{"compound": "Sr2SnPbH12", "space_group": "R-3, #148", "method": "SevenNet-l3i5 (machine-learned potential)", "volume of the unit cell (hexagonal axes) [Å³]": 596.6, "number of atoms in the cell": 48, "volume per atom [Å³]": 12.43}
{"compound": "Ag2HgSiSSe3", "space_group": "Cm, #8", "method": "BEEF-vdW", "unit cell volume (Z = 2) [Å³]": 423.1}
{"compound": "HfZrMoPd", "space_group": "P4mm, #99", "method": "r2SCAN", "unit cell volume (4 atoms) [Å³]": 73.16}
{"compound": "W3Pd", "space_group": "Pm-3n", "method": "mBEEF", "unit-cell volume [Å³]": 121.2, "number of formula units Z": 2}
{"compound": "In6PAs5", "space_group": "R3", "method": "GFN1-xTB (tight binding)", "unit cell volume (hexagonal axes) [Å³]": 999.4, "number of formula units Z": 3}
{"compound": "Zn4SSe3", "space_group": "Pmm2", "method": "rev-vdW-DF2", "unit cell volume [Å³]": 166.3, "number of formula units Z": 1, "volume per atom [Å³]": 20.78}
{"compound": "K2MnCl4Br2", "space_group": "I4/mmm, #139", "method": "HSE06", "cell volume V (18 atoms) [Å³]": 510.1}
{"compound": "Cr3C", "space_group": "Pnma", "method": "r2SCAN", "cell volume V [Å³]": 155.8, "number of formula units Z": 4}
{"compound": "α-quartz GeO2", "space_group": "P3121", "method": "MACE-MPA-0 (machine-learned potential)", "conventional cell volume [Å³]": 129.3, "number of atoms in the cell": 9}
{"compound": "cubic K2SiF6", "method": "PBEsol", "conventional cell volume (Z = 4) [Å³]": 524.7}
{"compound": "CdZnGe2P4", "space_group": "I-4", "method": "r2SCAN+rVV10", "unit-cell volume [Å³]": 335.2, "number of formula units Z": 2}
{"compound": "LiPdGa2", "space_group": "Fm-3m, #225", "method": "r2SCAN", "volume of the unit cell (Z = 4) [Å³]": 228.0}
{"compound": "LaAgAuGa2", "space_group": "P4/nmm", "method": "rVV10", "unit cell volume [Å³]": 220.2, "number of formula units Z": 2}
{"compound": "HfZrPt2Pd4", "space_group": "P4/mmm, #123", "method": "rev-vdW-DF2", "volume of the unit cell [Å³]": 127.8, "number of formula units Z": 1, "volume per atom [Å³]": 15.97}
{"compound": "CrCu3Te2Se2", "space_group": "Cmm2, #35", "method": "r2SCAN", "volume of the conventional unit cell [Å³]": 383.6, "number of atoms in the cell": 16, "volume per atom [Å³]": 23.97}
{"compound": "Zr6CoAlSb", "space_group": "P-62m, #189", "method": "PBEsol", "cell volume V [Å³]": 361.0, "number of formula units Z": 2}